{"compound": "(100)-oriented Hf2Al surface", "space_group": "I4/mcm, No. 140", "system": "Hf-terminated, with Al beneath", "method": "r2SCAN", "mean in-plane tensile surface stress [N/m]": -0.9}
{"compound": "PSe", "space_group": "P21/c", "system": "(100) surface, ending in Se over 2 P", "method": "r2SCAN+rVV10", "mean in-plane tensile surface stress [N/m]": 0.0}
{"compound": "Sc3ZrN4", "space_group": "Cmmm", "system": "(201) surface, ending in Sc3ZrN4 over Sc3ZrN4", "method": "r2SCAN", "mean in-plane tensile surface stress [N/m]": 3.0}
{"compound": "(001)-oriented nickel(II) niobate surface", "space_group": "P4_2/mnm, No. 136", "system": "terminated by a half-occupied layer of NiO2, with NbO2 beneath", "method": "r2SCAN+U", "mean in-plane tensile surface stress [N/m]": 0.0}
{"compound": "(110)-oriented ErRh3Si2 surface", "space_group": "Imma, No. 74", "system": "terminated by a half-occupied layer of Rh, with Si beneath", "method": "r2SCAN", "mean in-plane tensile surface stress [N/m]": 1.2}
{"compound": "(10-17)-oriented Sc4SeS2 surface", "space_group": "R-3m, No. 166", "system": "Sc-terminated, with S beneath", "method": "r2SCAN", "mean in-plane tensile surface stress [N/m]": 1.5}
{"compound": "CuAuAl4", "space_group": "P4/mmm", "system": "(100) surface, ending in half a plane of CuAl2 over AuAl2", "method": "r2SCAN", "mean in-plane tensile surface stress [N/m]": 0.4}
{"compound": "(100)-oriented ZrCu4Ag surface", "space_group": "F-43m, No. 216", "system": "terminated by a half-occupied layer of Ag, with 2 Cu beneath", "method": "r2SCAN", "mean in-plane tensile surface stress [N/m]": 1.7}
{"compound": "(101)-oriented Sc4Ni3Zn surface", "space_group": "P4/mmm, No. 123", "system": "terminated by a half-occupied layer of Ni, with 2 Sc beneath", "method": "r2SCAN", "mean in-plane tensile surface stress [N/m]": 1.6}
{"compound": "LuCuSi", "space_group": "P63/mmc", "system": "(10-10) surface, ending in half a plane of Lu over CuSi", "method": "r2SCAN", "mean in-plane tensile surface stress [N/m]": -0.3}